Calculated properties

When the V_C-V_Si complex in β-SiC is calculated with HSE06 (remark: v_Si can rearrange into a lower defect), the pair binding energy ((V_C–V_Si)• from V_C•• + V_Si′, energy released on pairing) is 3.24 eV, the pair binding energy ((V_C–V_Si)× from V_C• + V_Si′, energy released on pairing) is 3.86 eV and the pair binding energy ((V_C–V_Si)′ from V_C× + V_Si′, energy released on pairing) is 3.57 eV.

When a C_As center in tetragonal ordered KMgAs₀.₅P₀.₅ [P4mm, No. 99] is calculated with r2SCAN+rVV10 with HSE06 band edges, the E_ZPL (hole capture, initial charge -1) is 1.18 eV, the reorganization energy for hole capture by the q = -1 defect is 0.32 eV, the ⟨ħω⟩ (h⁺ capture, initial q = -1) is 40 meV, the lower-bound Huang-Rhys factor for capture of a hole by the defect with charge -1 is 8.1, the classical barrier for nonradiative hole capture in charge state -1 is 0.57 eV and the free-to-bound emission peak (radiative hole capture, initial q = -1) is 0.85 eV.